DFT results

C9H9Cl3 (space group P-1, triclinic)
functional: r2SCAN+rVV10
E_above_hull: 119 meV atom⁻¹
cohesion energy: 4.65 eV atom⁻¹
mass density: 1.68 g/cm^3

As1 Cd1 Cl6 Rb1 (space group P312, trigonal)
functional: r2SCAN+rVV10
E_above_hull: 69 meV atom⁻¹
cohesion energy: 2.80 eV atom⁻¹
mass density: 2.96 g/cm^3

Cs3(NH3)4H3 (space group I-43d)
functional: r2SCAN
E_above_hull: 0.0 meV atom⁻¹
cohesion energy: 2.90 eV atom⁻¹
mass density: 2.78 g/cm^3

vanadium oxide VO2 (space group Pmma, orthorhombic)
functional: r2SCAN+U
E_above_hull: 8 meV atom⁻¹
mass density: 4.66 g/cm^3
lab value: VO2 (P21/c): density = 4.654 g/cm³